formula, symmetry, functional, remark, result
tavorite LiNi(SO4)F, -, r2SCAN+U, -, total spin moment 0.00 μB per formula unit
trigonal Cl6 Hg1 Pu1 Sn1, P312, r2SCAN+rVV10, -, magnetic moment per formula unit 0.00 μB
Na4MgWO6, P-1, r2SCAN+rVV10, -, total magnetic moment 0.00 μB/formula unit
orthorhombic Ir1 Mo1 O8 Ru2, Pmmm, DFT-PBE, another spin order may be lower, total spin moment 0.96 μB/formula unit
tetragonal Ca1 Sb1 Sc1, P4/nmm, r2SCAN+rVV10, the magnetic order is undecided, magnetic moment per formula unit 0.00 μB
tetragonal Ga1 Li1 O2, I4_1/amd, DFT-r2SCAN, -, magnetic moment 0.00 μB per formula unit
monoclinic Ba2 Ca1 P2, P2_1/c, r2SCAN+rVV10, -, total spin moment 0.00 μB/formula unit
monoclinic Ag2 Au6 Mn1, C2/m, DFT (LDA), -, net moment 4.29 μB/formula unit
rhombohedral Bi1 Lu1 O3, R-3, DFT-HSE06, -, magnetic moment 0.00 μB per formula unit
Sr3HfO5, Pmc21, DFT-r2SCAN, -, magnetic moment 0.00 μB/formula unit
rhombohedral K4 Np1 O8 Pu3, R-3m, DFT-r2SCAN, -, magnetic moment per formula unit 0.00 μB
orthorhombic Li1 Sb1 Yb1, Pnma, r2SCAN+rVV10, -, net magnetic moment 0.00 μB per formula unit